Na14Mg2Te9 in #147, point defect Te(i) / r2SCAN+rVV10 with HSE06 band edges (remark: further charges may be stable) / number of unpaired electrons in the +2 charge state 0.00 / number of unpaired electrons in the 0 charge state 0.00 / number of unpaired electrons in the -1 charge state 1 / number of unpaired electrons in the -2 charge state 0.00